Computed values

YCuZn₂ (space group Fm-3m) | MACE-MPA-0 (machine-learned potential) | conventional cell volume (Z = 4) 282.6 Å³
Ga6NPAs4 (space group Pm) | MACE-MPA-0 (machine-learned potential) | conventional cell volume (Z = 1) 251.6 Å³ | volume per atom 20.97 Å³
Cu₁₀GaAl₆ (space group P-31m) | r2SCAN meta-GGA | conventional cell volume 221.7 Å³ | number of formula units Z 1 | volume per atom 13.04 Å³
In₅SbSe₉ (space group P31m) | SCAN+rVV10 | conventional cell volume 394.5 Å³ | number of atoms in the cell 15 | volume per atom 26.30 Å³
InB₃Sb₂As₂ (space group Amm2) | SevenNet-0 (machine-learned potential) | conventional cell volume 304.3 Å³ | number of atoms in the cell 16
cubic caesium lead bromide (space group Pm-3m) | DFT (PBEsol) | conventional cell volume 202.3 Å³ | number of atoms in the cell 5 | volume per atom 40.47 Å³
Zr₄C₂N (space group Cmmm) | PET-OMAD-S (machine-learned potential) | conventional cell volume (14 atoms) 199.0 Å³
Sr₂MnZnO₂S₂ (space group P3m1) | LDA+U | conventional cell volume (8 atoms) 149.5 Å³ | volume per atom 18.69 Å³